Q: What does DFT-r2SCAN give for Pd3AuGa (space group P-1)?
A: The density of states at the Fermi level is 0.39 per eV per atom.

Q: What does r2SCAN+rVV10 give for KPrS2 (space group R-3m)?
A: The one-dimensional rms displacement of K atoms at 0 K is 0.061 angstrom, the one-dimensional rms displacement of Pr atoms at 0 K is 0.036 angstrom and the one-dimensional rms displacement of S atoms at 0 K is 0.053 angstrom.